Calculated properties

Crystal & Space group & Method & Remark & Result \\
\hline
ScInCS & P3m1, no. 156 & PBE+D3(BJ) & - & unit cell volume (Z = 1) 81.80 Å³ \\
Au$_2$InSb & P2$_1$/m, no. 11 & DFT-PBE & - & volume of the conventional unit cell (Z = 2) 184.6 Å³; volume per atom 23.07 Å³ \\
CuCdInS3 & Cm & DFT (r2SCAN) & - & unit cell volume (12 atoms) 270.5 Å³; volume per atom 22.54 Å³ \\
Fe6GaIn & P4/mmm & rMS-RPBEl & - & unit cell volume (8 atoms) 102.4 Å³ \\
NaScMn$_4$As$_4$ & C2/m, no. 12 & DFT-PBEsol & - & unit cell volume (Z = 2) 310.8 Å³ \\
Pd2AgS3 & P-3m1 & DFT (r2SCAN) & - & conventional cell volume (Z = 2) 221.1 Å³ \\
NaAuPb & Fmmm, no. 69 & PET-OMAD-S (machine-learned potential) & - & cell volume V 580.4 Å³; number of formula units Z 8 \\
LuWO4Cl & P-1 & DFT (r2SCAN) & - & volume of the conventional unit cell (Z = 2) 237.4 Å³ \\
ordered HgS$_{0.5}$Se$_{0.5}$ & P$\bar{4}$m2, no. 115 & DFT (LDA) & - & volume of the conventional unit cell (8 atoms) 211.4 Å³ \\
ordered Hf$_{0.5}$Ti$_{0.5}$Rh$_3$ & P4/mmm, no. 123 & BLYP & - & volume of the conventional unit cell (8 atoms) 124.1 Å³ \\
ordered Sn$_{0.125}$Si$_{0.875}$ & P$\bar{4}$m2, no. 115 & GFN1-xTB (tight binding) & - & cell volume V (8 atoms) 184.3 Å³; volume per atom 23.03 Å³ \\
Cs$_2$Al$_4$Sb$_3$Te$_2$I & P$\bar{4}$m2, no. 115 & r2SCAN+rVV10 & - & unit cell volume (12 atoms) 410.6 Å³ \\
TlCr$_2$SbO$_6$ & R$\bar{3}$, no. 148 & r2SCAN+rVV10 & - & conventional cell volume (hexagonal axes, 30 atoms) 463.8 Å³ \\
Ni$_2$CoCu$_5$Al$_8$ & Amm2, no. 38 & DFT (r2SCAN) & - & cell volume 394.5 Å³; number of atoms in the cell 32 \\
Y$_2$Se$_2$S & Pmmm, no. 47 & hybrid DFT (HSE06) & - & conventional cell volume (Z = 2) 284.9 Å³; volume per atom 28.49 Å³ \\
Na$_2$OsBr$_6$ & Fm$\bar{3}$m, no. 225 & DFT (LDA) & doubtful & unit cell volume 941.2 Å³; number of formula units Z 4 \\
Sc$_{15}$CrC$_8$ & P3m1, no. 156 & DFT (r2SCAN) & - & volume of the unit cell 424.1 Å³; number of atoms in the cell 24; volume per atom 17.67 Å³ \\
SrMg8Hg7Zn16S32 & P-42m & r2SCANh & - & conventional cell volume 1407 Å³; number of formula units Z 1 \\
NaLi$_2$LaBi$_2$ & P$\bar{3}$m1, no. 164 & rSCAN & - & volume of the unit cell (6 atoms) 157.1 Å³ \\
KZnC$_3$Sb & P$\bar{3}$m1, no. 164 & r2SCAN+rVV10 & - & volume of the conventional unit cell 221.3 Å³; number of atoms in the cell 12; volume per atom 18.44 Å³ \\
KCu$_4$(PO$_4$)$_3$ & P$\bar{1}$, no. 2 & r2SCAN+U & - & cell volume V (40 atoms) 474.4 Å³ \\
SnTe2 & Fd-3m & DFT (LDA) & - & unit cell volume 1411 Å³; number of formula units Z 16 \\
BaLaThTe$_3$ & P3m1, no. 156 & DFT (r2SCAN) & - & cell volume (Z = 1) 215.2 Å³ \\
KMn4AsSe3 & Pm & hybrid DFT (HSE06) & - & unit cell volume (9 atoms) 261.4 Å³ \\
K$_2$HgSiO$_4$ & C2, no. 5 & DFT (LDA) & - & conventional cell volume 236.8 Å³; number of formula units Z 2 \\
ZnBeS$_2$ & I$\bar{4}$2d, no. 122 & DFT (r2SCAN) & - & unit cell volume 268.6 Å³; number of formula units Z 4; volume per atom 16.79 Å³ \\
Pd$_2$SnS$_{12}$ & P1, no. 1 & r2SCAN+rVV10 & - & unit cell volume 352.7 Å³; number of atoms in the cell 15 \\
Cu$_2$AgSn$_4$ & R$\bar{3}$m, no. 166 & DFT (r2SCAN) & - & unit-cell volume (hexagonal axes, Z = 3) 448.1 Å³; volume per atom 21.34 Å³ \\
SnSb$_2$Te$_4$ & R$\bar{3}$m, no. 166 & hybrid DFT (HSE06) & - & unit-cell volume (hexagonal axes) 694.7 Å³; number of atoms in the cell 21 \\
CsAgZrSe$_3$ & Cmcm, no. 63 & DFT (r2SCAN) & - & unit cell volume (Z = 4) 683.8 Å³ \\
vanadium(III) oxide chloride (VOCl) & Pmmn, no. 59 & DFT (r2SCAN) & - & volume of the conventional unit cell 103.3 Å³; number of atoms in the cell 6; volume per atom 17.21 Å³ \\
NaWOH3 & P-1 & WC & - & cell volume 124.8 Å³; number of atoms in the cell 12; volume per atom 10.40 Å³ \\